First-principles data

We ran strained cells' stresses (r2SCAN) on Pd3SnO8 (space group P2) and found that its longitudinal modulus used as AMSET input is 331 GPa.

We ran strained cells' stresses (r2SCAN+rVV10) on InZnAsTe (space group R3m, rhombohedral) and found that its longitudinal modulus used as AMSET input is 90 GPa.

When InS (space group P63/mmc) is calculated with strained cells' stresses (r2SCAN+rVV10), the longitudinal modulus used as AMSET input is 55 GPa.

When SnGe$_{4}$Te$_{5}$ (space group R3m, rhombohedral) (temperature: 600, bands: hse06, carriers: electrons, doping: 19) is calculated with strained cells' stresses (r2SCAN+rVV10), the longitudinal modulus used as AMSET input is 72 GPa.

We ran strained cells' stresses (r2SCAN+rVV10) on Ta$_{2}$Au$_{3}$Cu$_{3}$Te$_{8}$ (space group R3m, rhombohedral) (temperature: 600, bands: hse06, carriers: holes, doping: 19) and found that its longitudinal modulus used as AMSET input is 63 GPa.

We ran strained cells' stresses (r2SCAN) on Bi$_{3}$LaBa$_{3}$ (space group R3c, rhombohedral) (temperature: 900, bands: hse06, carriers: holes, doping: 19) and found that its longitudinal modulus used as AMSET input is 55 GPa.

We ran strained cells' stresses (r2SCAN+rVV10) on CdBi$_{2}$O$_{2}$Se$_{2}$ (space group P$\bar{4}$m2, tetragonal) (temperature: 900, bands: hse06, carriers: electrons, doping: 19) and found that its longitudinal modulus used as AMSET input is 113 GPa.